| crystal | symmetry | theory | result |
|---|---|---|---|
| In2BiF | P4/nmm | GGA-PBEsol | conventional cell volume 198.5 Å³; number of atoms in the cell 8 |
| CuAu-ordered copper indium sulfide | - | GGA-PBEsol | volume of the unit cell 82.73 Å³; number of formula units Z 1; volume per atom 20.68 Å³ |
| AuBiTe2 | R-3m | rev-vdW-DF2 | cell volume (hexagonal axes) 353.3 Å³; number of atoms in the cell 12; volume per atom 29.44 Å³ |
| ordered Mo0.25W0.75Te2 | Cm | r²SCAN+D3(BJ) | unit cell volume (48 atoms) 1250 Å³ |
| PtIn2GeS5 | P-1 | r²SCAN+rVV10 | unit cell volume 758.2 Å³; number of formula units Z 4 |
| MgZnTe2 | P3m1 | PET-OMat-S (machine-learned potential) | volume of the unit cell 128.3 Å³; number of formula units Z 1 |
| tetragonal Fe2B | I4/mcm | revTPSS | unit-cell volume 105.0 Å³; number of atoms in the cell 12 |
| YBr2F | Immm | r²SCAN+rVV10 | conventional cell volume (Z = 2) 225.7 Å³ |
| BaRuAs2 | R-3m | r²SCAN | unit cell volume (hexagonal axes, Z = 3) 271.9 Å³ |
| Pt2TiO6 | P42/mnm | r²SCAN | unit-cell volume 193.5 Å³; number of formula units Z 2 |
| CuMn2Ge2O6(OH)4 | P2_1/c | r²SCAN | cell volume 335.2 Å³; number of formula units Z 2 |
| ZrMo2SiC4 | P3m1 | MS-PBEl | conventional cell volume 103.5 Å³; number of formula units Z 1; volume per atom 12.94 Å³ |